[r2SCAN with spin–orbit coupling] Ni₄Rh₅ in #139: magneto-crystalline anisotropy energy density K_MCA = 1.02 MJ/m³, magnetic anisotropy energy (MAE) = 0.080 meV per magnetic atom, μ₀H_K = 3.3 T, magnetic hardness parameter κ = 1.45, theoretical (BH)_max = 122 kJ/m³, magnetic polarization J (spin only) = 0.78 T
[r2SCAN with spin–orbit coupling] RbMnBi in #129: magneto-crystalline anisotropy energy density K_MCA = 2.64 MJ/m³, magnetic anisotropy energy (MAE) = 1.6 meV per magnetic atom
[r2SCAN with spin–orbit coupling] AgFeCr₂O₈ in #164: magneto-crystalline anisotropy energy density K_MCA = 0.071 MJ/m³, magnetic anisotropy energy (MAE) = 0.072 meV per magnetic atom, μ₀H_K = 0.50 T, magnetic hardness parameter κ = 0.84, theoretical (BH)_max = 25 kJ/m³, magnetic polarization J (spin only) = 0.36 T
[r2SCAN with spin–orbit coupling] WMnNi₆ in #123: magneto-crystalline anisotropy energy density K_MCA = -0.86 MJ/m³, magnetic anisotropy energy (MAE) = -0.49 meV per magnetic atom
[r2SCAN with spin–orbit coupling] MnTiMoO₆ in #102: magneto-crystalline anisotropy energy density K_MCA = 0.62 MJ/m³, magnetic anisotropy energy (MAE) = 0.19 meV per magnetic atom, μ₀H_K = 2.6 T, magnetic hardness parameter κ = 1.45, theoretical (BH)_max = 74 kJ/m³, magnetic polarization J (spin only) = 0.61 T
[r2SCAN with spin–orbit coupling] V3MnFe2 in P4/mmm: magneto-crystalline anisotropy energy density K_MCA = 0.065 MJ/m³, magnetic anisotropy energy (MAE) = 0.0053 meV per magnetic atom, μ₀H_K = 0.59 T, magnetic hardness parameter κ = 1.02, theoretical (BH)_max = 16 kJ/m³, magnetic polarization J (spin only) = 0.28 T
[r2SCAN with spin–orbit coupling] Cr4AlSiC2 in P-6m2: magneto-crystalline anisotropy energy density K_MCA = 0.23 MJ/m³, magnetic anisotropy energy (MAE) = 0.031 meV per magnetic atom
[r2SCAN with spin–orbit coupling] C₂₄H₂₄MnN₆O₈S₂ in #2: magneto-crystalline anisotropy energy density K_MCA = 0.0032 MJ/m³, magnetic anisotropy energy (MAE) = 0.012 meV per magnetic atom, magnetic polarization J (spin only) = 0.10 T